Calculated properties

Calculations on IrRh₂Li₃O₆ (C2/m) with DFT (r2SCAN) yield an electron mass (at 3° from [101]) of 1.6 m_e, an electron mass (along b) of 1.8 m_e and an electron mass (at 2° from [10−1]) of 2.2 m_e.